compound & space group & system & functional & remark & result \\
\hline
InPuBr$_4$ & C2/c & - & r2SCAN+U & - & formation energy relative to the convex hull 17 meV atom⁻¹; density 5.00 g/cm³ \\
CeIr$_2$P$_2$ & P4/nmm & - & r2SCAN & - & worst-axis ρ$_{0λ}$ 47.6 ×10⁻¹⁶ Ω m² \\
TaS$_2$ & R-3m & -2.4% biaxial strain in the (0001) plane & rVV10 & - & N(E) within ~0.2 eV of E$_F$ 0.476 states/eV per atom; average v$_F$ 5.402 10⁵ m/s; E(ε) − E(0) 13.83 meV atom⁻¹; mean biaxial stress (tension positive) -4.730 GPa \\
stillwellite-type BaBPO$_5$ & - & - & r2SCAN & - & root-mean-square displacement of oxygen along the c axis at 298 K 0.091 angstrom; u$_{rms}$ of O perpendicular to c at 298 K 0.103 angstrom \\
crystalline TiN/HfO$_2$, with 2 interfacial O atoms per nm² & - & - & r2SCAN with HSE06 band edges & a learned potential made the glass; doubtful & Schottky barrier to the valence band 3.735 eV \\
Bi$_2$CuO$_4$ & I4cm & at 600 K & r2SCAN & - & frequency at 50% cumulative lattice thermal conductivity 41 cm^-1; frequency at 90% cumulative lattice thermal conductivity 221 cm^-1 \\
SiSe$_2$ & P2$_1$/c & B on the Si site, site 4e at 0.36 0.2 0.36 & r2SCAN+rVV10 with HSE06 band edges & - & 0–0 transition energy for electron capture starting from charge state 0 2.16 eV; relaxation energy E$_{rel}$ (electron capture, initial charge 0) 0.46 eV; mean energy of the phonons coupled to electron capture by a center of charge 0 38 meV; Huang–Rhys factor (lower bound) for electron capture in the 0 charge state 12.3; classical barrier for nonradiative electron capture in the 0 charge state 1.54 eV; PL band maximum ħω_max for radiative capture of a CBM electron in charge state 0 1.69 eV \\
double perovskite Ba$_2$CoO$_6$Re & - & - & HSE06 & - & computed smallest direct gap 1.24 eV \\
Th$_2$O(PO$_4$)$_2$ & Cmce & - & r2SCAN & - & density 5.15 g/cm³; signed distance to the hull of all other phases (positive above) 9 meV atom⁻¹; E$_{coh}$ 6.69 eV per atom \\
CuCr$_5$S$_8$ & F-43m & - & r2SCAN & - & interband ε$_2$ at 0.5 eV 20; interband ε$_2$ at 0.75 eV 8.4; interband ε$_2$ at 1 eV 4.6; interband ε$_2$ at 1.25 eV 3.4; interband ε$_2$ at 1.5 eV 3.9; interband ε$_2$ at 2 eV 6.0 \\
Im-3m Nb(110) on Pbcn Mo2C(010) & - & - & r2SCAN+rVV10 & - & ideal work of separation 4.86 J/m2; shortest nearest-neighbour distance across the interface 2.13 angstrom; work function of Nb minus that of Mo$_2$C 0.344 eV \\
ordered Cd$_{0.6}$Hg$_{0.4}$Se & R3m & - & PBEsol & - & lowest zone-center optical phonon frequency (negative if imaginary) 19.65 cm^-1 \\
P-4m2 InGaP$_2$(100) [zincblende (110)]/P-4m2 AlInP$_2$(100) [zincblende (110)] interface & - & - & r2SCAN+rVV10 & - & ideal work of separation 2.10 J/m2; shortest nearest-neighbour distance across the interface 2.36 angstrom; interface dipole potential 0.0925 eV \\
Sr$_2$Ru$_2$Si$_2$C & C2/m & - & r2SCAN & - & real permittivity ε′ at 633 nm 6.1; dielectric loss factor ε″ at 633 nm wavelength 14 \\
HfTaN$_3$ & Pnma & - & r2SCAN & - & c-axis hole effective mass 0.34 m_e; effective hole mass parallel to a 0.46 m_e; m$_h$* along b 1.2 m_e \\
amorphous Ga28Ge6Se45Te21 & - & - & r2SCAN & a learned potential made the glass & ε$_s$ 14.962 \\
Hf$_2$Ni$_3$IrSi$_4$ & P-4m2 & - & r2SCAN & - & 5d orbital population per Hf atom (occupied states) 3.2; E$_F$-referenced center of mass of the occupied Hf 5d partial DOS -3.08 eV; 3d orbital population per Ni atom (occupied states) 8.9; E$_F$-referenced center of mass of the occupied Ni 3d partial DOS -2.98 eV; 5d orbital population per Ir atom (occupied states) 8.1; E$_F$-referenced center of mass of the occupied Ir 5d partial DOS -4.17 eV \\
BiCu$_6$O$_8$ & Fm-3m & - & r2SCAN & - & magnetic moment per atom 0.00 μ_B/atom \\
inverse spinel MgGa$_2$O$_4$ & Imma & - & r2SCAN & - & maximum polar-mode LO frequency ω$_{LO}$ 752 cm^-1 \\
LaCo$_2$Ga$_2$ & I4/mmm & - & r2SCAN & - & 5d orbital population per La atom (occupied states) 2.2; E$_F$-referenced center of mass of the occupied La 5d partial DOS -2.39 eV; 4f orbital population per La atom (occupied states) 0.2; E$_F$-referenced center of mass of the occupied La 4f partial DOS -1.57 eV; 3d orbital population per Co atom (occupied states) 7.8; E$_F$-referenced center of mass of the occupied Co 3d partial DOS -1.98 eV \\
zinc-blende MgSe & F-43m & temperature: 300 & r2SCAN & - & lattice contribution to the thermal conductivity at room temperature, maximized over direction (Boltzmann equation, r2SCAN functional) 26.83 W/m·K; average lattice thermal conductivity κ$_L$ at room temperature without isotope scattering (Boltzmann transport equation, r2SCAN) 29.77 W/m·K; four-phonon (4ph) share of scattering among the phonons responsible for heat transport at room temperature from the Peierls–Boltzmann equation in r2SCAN 15.9 %; phonon mean free path at which the normalized cumulative κ$_L$ reaches 0.5 (BTE with r2SCAN, T = 300 K) 89.1 nm; lattice thermal conductivity κ$_a$ at room temperature from r2SCAN BTE calculations 26.83 W/m·K; lattice thermal cond. κ$_{latt}$ ∥ b (T = 300 K, r2SCAN, Boltzmann eq.) 26.83 W/m·K \\
CaMn$_3$Ga$_4$O$_{12}$ & Im-3 & - & r2SCAN & - & average spin moment per Mn atom including induced moments 3.66 Bohr magnetons \\
Cs$_2$TiO(P$_2$O$_7$) & P2$_1$2$_1$2$_1$ & - & r2SCAN & - & B/G 1.81; longitudinal sound velocity 3.77 km s⁻¹; transverse wave speed c$_T$ 2.13 km s⁻¹; Debye velocity 2.37 km s⁻¹; Θ$_D$ 269 K; κ$_{ph}$,min 0.65 W/m·K \\
Ba$_2$MnTiS$_6$ & R-3m & - & r2SCAN & - & centre of gravity of the occupied S 3p states with respect to the top of the valence band -2.70 eV \\